Calculated properties

hexagonal AlRh3Zr2 (P6_3/mmc) was studied in r2SCAN meta-GGA, where its ρλ along the worst axis equals 19.9 ×10⁻¹⁶ Ω m².
orthorhombic EuRbPO4 (Pnma) was studied in HSE06 hybrid DFT, where its calculated direct gap E_g^dir equals 3.58 eV.
Within r2SCAN meta-GGA, tetragonal ordered Zn0.5Cd0.5SnSb2 (I-4) is found to have a lowest zone-center optical phonon frequency (negative if imaginary) of 41.83 1/cm.
SrCuP2O7 (P21/c) (at 300 K) was studied in r2SCAN meta-GGA, where its single-grain lattice thermal conductivity κ_l (a axis, 100 nm grain) equals 1.6 W/(m·K), its intragranular κ_lat along the b axis (grain size 100 nm) equals 2.1 W/(m·K) and its c-axis lattice thermal conductivity of a single 100 nm grain equals 2.1 W/(m·K).
Ca(100) on a CaSe(100) substrate was studied in r2SCAN+rVV10, where its d_min (film–substrate) equals 3.01 Å and its dipole-induced potential shift at the interface equals 0.46 eV.
triclinic Ca5Ge3O11 (P-1) was studied in r2SCAN meta-GGA, where its second-order elastic constant C24 equals -7.9 GPa, its second-order elastic constant C25 equals 7.4 GPa, its second-order elastic constant C26 equals -3.9 GPa, its second-order elastic constant C34 equals -10.9 GPa, its second-order elastic constant C35 equals -9.8 GPa and its second-order elastic constant C36 equals 5.6 GPa.
Within r2SCAN meta-GGA, orthorhombic AlAu2 (Pnma) is found to have a second-order elastic constant C44 of 41.5 GPa, a second-order elastic constant C55 of 45.8 GPa and a second-order elastic constant C66 of 26.8 GPa.
MgAgAs-type PdErSb was studied in r2SCAN meta-GGA, where its near-Fermi-level density of states (DOS, window half-width ≈ 0.2 eV) equals 2.480 states/eV per atom, its average electron speed at the Fermi level equals 0.389 10⁵ m/s, its spin polarization ratio near the Fermi energy equals -96.33 % and its highest spin moment of any atom equals 2.851 μB.